DFT results

Compound & Space group & Case & Theory & Result \\
\hline
VS2 & - & 2D form, bilayer, 0° twist, S atop S & DFT (LDA) & density of states within about 0.2 eV of the Fermi level 0.691 states/eV per atom \\
IrRu & P4/mmm & - & DFT-PBE & density of states within about 0.2 eV of the Fermi level 0.936 states/eV per atom; mean Fermi velocity 6.668 10⁵ m/s; Drude plasma energy (mean over directions) 9.727 eV; Drude plasma energy (in the basal plane) 9.781 eV; Drude plasma energy (along c) 9.620 eV; resistivity times mean free path, ρλ (mean over directions) 3.995 10⁻¹⁶ Ω m² \\
PdRuGe & F-43m & - & WC & density of states within about 0.2 eV of the Fermi level 0.776 states/eV per atom; mean Fermi velocity 4.709 10⁵ m/s \\
Ga3Ta & I4/mmm & fixed TaAl3 cell & DFT-PBE & density of states within about 0.2 eV of the Fermi level 0.227 states/eV per atom \\
AlRu & Pm-3m & fixed RuSi cell & PW91 & density of states within about 0.2 eV of the Fermi level 0.745 states/eV per atom; mean Fermi velocity 5.854 10⁵ m/s; Drude plasma energy (mean over directions) 8.085 eV; resistivity times mean free path, ρλ (mean over directions) 5.440 10⁻¹⁶ Ω m² \\
CdO & Fm-3m & uniaxial strain ε = +2.4% along [111] & DFT-PBEsol & density of states within about 0.2 eV of the Fermi level 0.045 states/eV per atom; energy relative to the unstrained cell 3.007 meV/atom; uniaxial stress, positive in tension 3.181 GPa \\
In2NP & P3m1 & - & DFT-PBEsol & density of states within about 0.2 eV of the Fermi level 0.130 states/eV per atom; shear modulus (Hill average) 30.91 GPa; Young's modulus (Hill average) 82.84 GPa; elastic constant C11 124.3 GPa; elastic constant C12 67.41 GPa; elastic constant C13 56.73 GPa \\
PdFe7 & Cmmm & uniaxial strain ε = -1% along [100] & DFT (LDA) & density of states within about 0.2 eV of the Fermi level 0.934 states/eV per atom; spin polarisation near the Fermi level 6.60 %; largest spin moment on one atom 2.692 μB \\
AlRuTi2 & P3m1 & - & DFT-r2SCAN & density of states within about 0.2 eV of the Fermi level 0.781 states/eV per atom; mean Fermi velocity 2.872 10⁵ m/s; Drude plasma energy (mean over directions) 3.743 eV; Drude plasma energy (in the basal plane) 4.255 eV; Drude plasma energy (along c) 2.410 eV; resistivity times mean free path, ρλ (mean over directions) 11.80 10⁻¹⁶ Ω m² \\
Pt2In3 & P-3m1 & - & DFT-PBE & density of states within about 0.2 eV of the Fermi level 0.249 states/eV per atom; Drude plasma energy (mean over directions) 5.103 eV; Drude plasma energy (in the basal plane) 5.551 eV; Drude plasma energy (along c) 4.061 eV; resistivity times mean free path, ρλ (mean over directions) 18.52 10⁻¹⁶ Ω m²; resistivity times mean free path, ρλ (in the basal plane) 15.96 10⁻¹⁶ Ω m² \\